Ba2 O2 Pb1 S2 (P21/m), on the lattice of Ba2GeO2S2
functional: GW (G₀W₀@r2SCAN)
calculated minimum direct band gap: 2.365 eV

copper(II) hydrogen selenite (P21/c)
functional: r²SCAN
elastic constant C46: 10.1 GPa

Ac1 Ir1 O1 Sb1 (P4/nmm)
functional: r²SCAN
main component Vzz of the EFG tensor at Ac: 12.4 ×10²¹ V/m²
asymmetry parameter η of the Ac EFG tensor: 0.00
main component Vzz of the EFG tensor at Sb: -10.4 ×10²¹ V/m²
asymmetry parameter η of the Sb EFG tensor: 0.00
magnitude of CQ(Sb): 137 MHz
highest Sb NQR frequency: 41.0 MHz

SrZn2O3 (Immm)
functional: PBEsol
bulk modulus K: 132 GPa